First-principles data

At the HSE06 level, Na4BeH6 in Cc shows a calculated least direct gap of 5.41 eV and a calculated band gap with spin-orbit coupling of 5.39 eV. According to r²SCAN+rVV10, K3NaNp2S6 in C2/m has a calculated least direct gap of 1.22 eV. According to HSE06, KBiHgS3 in P21/m has a calculated least direct gap of 2.49 eV, a calculated band gap with spin-orbit coupling of 1.84 eV and a calculated least direct gap with spin-orbit coupling of 1.87 eV. According to r2SCAN, AlGeO3 in P-31m has a calculated least direct gap of 4.10 eV. According to HSE06, C3H8NO6PZn in P21/c has a calculated least direct gap of 6.84 eV and a calculated band gap with spin-orbit coupling of 6.77 eV. According to HSE06, Mg4TeSe3 in R3m has a calculated least direct gap of 2.46 eV. According to HSE06, Rb2Bi2O5 in P1 has a calculated least direct gap of 3.54 eV, a calculated band gap with spin-orbit coupling of 3.22 eV and a calculated least direct gap with spin-orbit coupling of 3.46 eV. At the HSE06 level, LaAl(PO4)2 in P-3 shows a calculated least direct gap of 7.46 eV and a calculated band gap with spin-orbit coupling of 7.36 eV.